Computed values

formula; space group; system; method; remark; result
trigonal BaHg₂Pb₂Sr; P3m1, trigonal; -; r2SCAN meta-GGA; -; "energy above hull 0.0 meV/atom; cohesive energy 2.35 eV/atom; states at Fermi level 0.10 per eV per atom; unenhanced Sommerfeld coefficient 1.38 mJ/(mol K²); density 8.93 g/cm³; formation energy with spin-orbit coupling -0.667 eV/atom"
Co2NiB; I-4; (100) surface, 8.4 Å film; PBEsol+DMFT; -; electronic heat capacity coefficient γ 64.60 mJ/(mol K²)
orthorhombic F₇LiSb₂; Pnma, orthorhombic; -; r2SCAN+rVV10; -; "vibrational entropy (50 K) 31 J/(mol K); vibrational entropy (100 K) 88 J/(mol K); vibrational entropy (200 K) 191 J/(mol K); vibrational entropy (298 K) 271 J/(mol K); vibrational entropy (600 K) 430 J/(mol K); vibrational entropy (1000 K) 554 J/(mol K)"
amorphous tin gallium indium oxide (Sn₀.₇₃Ga₀.₁₇In₀.₁O₁.₈₆₅); -; -; r2SCAN+rVV10; a learned potential made the glass; "vibrational entropy at 300 K 2.38 k_B per atom; zero-point energy 68.5 meV/atom"